DFT results

| formula | symmetry | case | theory | result |
|---|---|---|---|---|
| RbLiZnS2 | I-4m2 | - | Boltzmann equation in r2SCAN | mean lattice thermal conductivity in r2SCAN at 300 K 2.86 W/(m K) |
| CuZn3GaS5 | C2221 | temperature: 300 | Boltzmann equation in r2SCAN | mean lattice thermal conductivity in r2SCAN at 300 K 15.5 W/(m K); lattice thermal conductivity in its worst direction at 300 K by the Boltzmann equation in r2SCAN 14.23 W/(m K); ratio of the best direction's lattice thermal conductivity to the worst's at 300 K by the Boltzmann equation in r2SCAN 1.14; mean width of the phonons, as a share of their frequency, at 300 K by the Boltzmann equation in r2SCAN 2.1 % |
| NbFeAs | F-43m | temperature: 300 | Boltzmann equation in r2SCAN | mean lattice thermal conductivity in r2SCAN at 300 K 42.0 W/(m K) |
| ZnTiN2 | I-42d | temperature: 300 | Boltzmann equation in r2SCAN | mean lattice thermal conductivity in r2SCAN at 300 K 27.8 W/(m K) |
| Li3WO3N | P63mc | temperature: 300 | Boltzmann equation in r2SCAN | mean lattice thermal conductivity in r2SCAN at 300 K 12.5 W/(m K); lattice thermal conductivity in its worst direction at 300 K by the Boltzmann equation in r2SCAN 10.10 W/(m K); ratio of the best direction's lattice thermal conductivity to the worst's at 300 K by the Boltzmann equation in r2SCAN 1.73; mean width of the phonons, as a share of their frequency, at 300 K by the Boltzmann equation in r2SCAN 1.5 %; share of the lattice thermal conductivity that is tunnelling between modes at 300 K by the Boltzmann equation in r2SCAN 3 % |
| Na3AgSn2O6 | C2/m | - | Boltzmann equation in r2SCAN | mean lattice thermal conductivity in r2SCAN at 300 K 2.72 W/(m K) |
| NaZnInTe3 | P21 | temperature: 300 | Boltzmann equation in r2SCAN | mean lattice thermal conductivity in r2SCAN at 300 K 0.97 W/(m K); lattice thermal conductivity in its worst direction at 300 K by the Boltzmann equation in r2SCAN 0.93 W/(m K); ratio of the best direction's lattice thermal conductivity to the worst's at 300 K by the Boltzmann equation in r2SCAN 1.09; mean width of the phonons, as a share of their frequency, at 300 K by the Boltzmann equation in r2SCAN 4.5 %; share of the lattice thermal conductivity that is tunnelling between modes at 300 K by the Boltzmann equation in r2SCAN 12 % |
| LiLuMgN2 | P3m1 | temperature: 300 | Boltzmann equation in r2SCAN | mean lattice thermal conductivity in r2SCAN at 300 K 11.1 W/(m K); lattice thermal conductivity in its worst direction at 300 K by the Boltzmann equation in r2SCAN 7.65 W/(m K); ratio of the best direction's lattice thermal conductivity to the worst's at 300 K by the Boltzmann equation in r2SCAN 1.67; mean width of the phonons, as a share of their frequency, at 300 K by the Boltzmann equation in r2SCAN 1.7 %; share of the lattice thermal conductivity that is tunnelling between modes at 300 K by the Boltzmann equation in r2SCAN 2 % |
| Nd2Ge2O7 | P21/c | temperature: 300 | Boltzmann equation in r2SCAN | mean lattice thermal conductivity in r2SCAN at 300 K 2.61 W/(m K); lattice thermal conductivity in its worst direction at 300 K by the Boltzmann equation in r2SCAN 2.35 W/(m K); ratio of the best direction's lattice thermal conductivity to the worst's at 300 K by the Boltzmann equation in r2SCAN 1.32; mean width of the phonons, as a share of their frequency, in r2SCAN at 300 K 2.1 %; share of the lattice thermal conductivity that is tunnelling between modes at 300 K by the Boltzmann equation in r2SCAN 17 % |